Computed values

* strontium mercury magnesium phosphide Sr₃Hg₂Mg₂P₄ [P3̄m1]: r²SCAN volume of the conventional unit cell 272.1 Å³, number of atoms in the cell 11
* Ga₂TeSe [P3m1]: PET-MAD-S 1.6+D3(BJ) (machine-learned potential) volume of the conventional unit cell 436.7 Å³, number of atoms in the cell 16
* Pb2VCl6 [Fm-3m]: PBE volume of the conventional unit cell 874.1 Å³, number of atoms in the cell 36
* molybdenum copper aluminum hydride Mo₂CuAl₅H [Pmm2]: r²SCAN volume of the conventional unit cell (9 atoms) 118.4 Å³
* Mn₂TiAl intermetallic [Fm3̄m]: r²SCAN volume of the conventional unit cell (Z = 4) 214.4 Å³, volume per atom 13.40 Å³
* Lu₅SbBi₄ [I4/m]: r²SCAN volume of the conventional unit cell (Z = 2) 590.4 Å³
* HfNbCSn [P6₃mc]: MACE-MPA-0 (machine-learned potential) volume of the conventional unit cell 134.5 Å³, number of atoms in the cell 8
* cadmium manganese sulfide CdMnS₂ [Cm]: MACE-MPA-0+D3(BJ) (machine-learned potential) volume of the conventional unit cell (Z = 2) 185.4 Å³
* Pb₄SnSe₃Te₂ [R3m]: r²SCAN volume of the conventional unit cell (hexagonal axes) 933.1 Å³, number of formula units Z 3, volume per atom 31.10 Å³
* barium palladium scandium oxide BaPdSc₂O₆ [P2₁/c]: r²SCAN volume of the conventional unit cell (Z = 8) 1056 Å³
* silver platinum oxide Ag₂Pt₂O₇ [Fd3̄m]: r²SCAN volume of the conventional unit cell 1016 Å³, number of formula units Z 8
* ScTa₂Al₄ intermetallic [I4/mmm]: r²SCAN volume of the conventional unit cell 247.0 Å³, number of formula units Z 2
* tetragonal K₂SnCl₆: MACE-MPA-0+D3(BJ) (machine-learned potential) volume of the conventional unit cell (18 atoms) 492.7 Å³, volume per atom 27.37 Å³
* In5GaAs3PSb2 [P1]: HISS volume of the conventional unit cell 341.1 Å³, number of atoms in the cell 12
* CsLiCuBi intermetallic [P3̄m1]: r2SCAN+rVV10 volume of the conventional unit cell 264.2 Å³, number of formula units Z 2, volume per atom 33.03 Å³
* KBa₂Ti₂H₃O₄ [I4/mmm]: r²SCAN volume of the conventional unit cell (Z = 2) 353.0 Å³
* Cd3MoN4 [I-42m]: r²SCAN volume of the conventional unit cell (16 atoms) 242.9 Å³, volume per atom 15.18 Å³
* CrB-type HfPt: r²SCAN volume of the conventional unit cell (Z = 4) 149.3 Å³
* Hf₆Zr₂C₄N [C2/m]: PET-MAD-S 1.6 (machine-learned potential) volume of the conventional unit cell (26 atoms) 395.8 Å³
* Hf₃SiGe₂O₁₂ [P2]: MACE-MPA-0 (machine-learned potential) volume of the conventional unit cell 347.1 Å³, number of formula units Z 1, volume per atom 19.28 Å³
* InSb3Se3Te3 [Pm]: PBE+D3(BJ) volume of the conventional unit cell (10 atoms) 283.5 Å³, volume per atom 28.35 Å³
* L12 Ni₃Fe: HISS volume of the conventional unit cell 44.90 Å³, number of formula units Z 1
* Cu₃AsTe₂Se₂ [C2]: r2SCAN+D3(BJ)-ATM volume of the conventional unit cell (16 atoms) 376.5 Å³, volume per atom 23.53 Å³
* Cs₇Np₃O₆Cl₁₂ [I4̄3d]: r2SCAN+U volume of the conventional unit cell (Z = 4) 3463 Å³
* strontium calcium aluminum oxide Sr₃CaAl₆O₁₃ [R3m]: rigid-ion Morse (force field) volume of the conventional unit cell (hexagonal axes) 1085 Å³, number of atoms in the cell 69, volume per atom 15.73 Å³
* La₃SbSe₃ [Cc]: r2SCAN+rVV10 volume of the conventional unit cell (Z = 4) 787.1 Å³
* TiO2 [P6222]: Buckingham (force field) volume of the conventional unit cell 192.6 Å³, number of atoms in the cell 9, volume per atom 21.40 Å³
* LiPd₃In intermetallic [Pm3̄m]: r²SCAN volume of the conventional unit cell (Z = 1) 78.15 Å³
* strontium copper platinum oxide Sr₂CuPtO₆ [I4/m]: r²SCAN volume of the conventional unit cell (Z = 2) 242.8 Å³, volume per atom 12.14 Å³
* Li₂PtGa intermetallic [F4̄3m]: PBE volume of the conventional unit cell 223.5 Å³, number of atoms in the cell 16, volume per atom 13.97 Å³
* RuSn₃Pb₅ intermetallic [Amm2]: HSE06 volume of the conventional unit cell 489.9 Å³, number of atoms in the cell 18
* CaHfPt₂ intermetallic [Amm2]: LDA volume of the conventional unit cell (Z = 2) 151.8 Å³, volume per atom 18.98 Å³